Calculations on 4H silicon carbide (0001)B covered by hafnium diboride (0001), coincidence cell 3 with r²SCAN+rVV10 (remark: this method failed a lab check: work of separation) yield a work of separation of 6.20 J/m². Calculations on Cmce LaOS(201) on R-3m AgScO2(0001) with r²SCAN+rVV10 yield a work of separation of 1.65 J/m², a shortest distance across of 2.14 Å and an interface dipole of 0.73 eV. With r²SCAN+rVV10, we obtain for P63/mmc Ti(10-11) on F-43m CdS(110) (remark: this method failed a lab check: work of separation) a work of separation of 2.69 J/m². With r²SCAN+rVV10, we obtain for silver gallium sulfide (101) covered by monoclinic alumina(100) a work of separation of 0.45 J/m², a shortest distance across of 1.98 Å and an interface dipole of -1.35 eV. With r²SCAN+rVV10, we obtain for Cmcm CaSO4(010) on Cmcm InI(010) a work of separation of 0.215 J/m², a shortest distance across of 2.94 Å and an interface dipole of -0.0549 eV. With r²SCAN+rVV10, we obtain for Im-3m Cs(110) on Pm-3m Sr3SnO(110) a work of separation of 0.278 J/m², a shortest distance across of 4.11 Å and a contact potential of 0.264 eV. With r²SCAN+rVV10, we obtain for a CuZn(110) coating on lithium chloride (001) (rock salt type) (remark: this method failed a lab check: a work of adhesion's change between two substrates) a work of separation of 0.30 J/m², a work of adhesion (at most twice the metal's surface energy) of 0.30 J/m² and a contact angle of 145 degrees. With r²SCAN+rVV10, we obtain for I41/amd YPO4(100) on Imma Ca3GeO(110) a work of separation of 1.42 J/m², a shortest distance across of 2.14 Å and an interface dipole of 0.54 eV. Calculations on Ca2ZnN2(001) covered by cesium lead fluoride (100) with r²SCAN+rVV10 yield a work of separation of 1.18 J/m², a shortest distance across of 2.21 Å and an interface dipole of 1.22 eV. Calculations on cadmium tin phosphide (101) covered by copper indium diselenide (101), coincidence cell 2 with r²SCAN+rVV10 yield a work of separation of 0.99 J/m², a shortest distance across of 2.18 Å and an interface dipole of 0.17 eV. With r²SCAN+rVV10, we obtain for Mn2Au(110) covered by tetragonal molybdenum dioxide (100) a work of separation of 1.45 J/m², a shortest distance across of 1.86 Å and a contact potential of 1.51 eV. With r²SCAN+rVV10, we obtain for Bi2Al4O9(100) covered by MnGa(001) (remark: this method failed a lab check: work of separation) a work of separation of 2.08 J/m².